DFT results

rVV10 run on ZnSnO3 (C2/m) finished: unit cell volume (Z = 4) = 262.3 Å³
r²SCAN run on Bi₂ScO₄Br (P4/mmm) finished: unit cell volume (8 atoms) = 131.8 Å³
r2SCAN+rVV10 run on Ti₃NbP₅ (P2₁/m) finished: unit cell volume (Z = 4) = 564.1 Å³, volume per atom = 15.67 Å³
PET-OMat-S (machine-learned potential) run on TaW₂Pt (Fm3̄m) finished: unit cell volume = 264.9 Å³, number of atoms in the cell = 16, volume per atom = 16.56 Å³
GGA-PBEsol run on Th3P4-type La₃Te₄ finished: unit cell volume = 864.1 Å³, number of formula units Z = 4, volume per atom = 30.86 Å³
r2SCAN+rVV10 run on Tl₃GeTe₃ (R3̄) finished: unit cell volume (hexagonal axes) = 1503 Å³, number of formula units Z = 6
PET-OMat-S (machine-learned potential) run on Li2VNbO6 (R3) finished: unit cell volume (hexagonal axes, 30 atoms) = 312.9 Å³
r2SCAN+D3 run on Sc5Ge3 (P63/mcm) finished: unit cell volume (16 atoms) = 316.2 Å³, volume per atom = 19.76 Å³
LDA run on SnPbS₂ (P4/mmm) finished: unit cell volume = 96.72 Å³, number of atoms in the cell = 4
r2SCAN+rVV10 run on Cu₂ZnS₂ (I4̄2d) finished: unit cell volume (Z = 4) = 369.8 Å³, volume per atom = 18.49 Å³
PET-OMat-S+D3(BJ) (machine-learned potential) run on Na₂ScSbSe₃S (Pm) finished: unit cell volume = 183.6 Å³, number of atoms in the cell = 8
r²SCAN run on Nb5Si3 (I4/mcm) finished: unit cell volume = 511.4 Å³, number of atoms in the cell = 32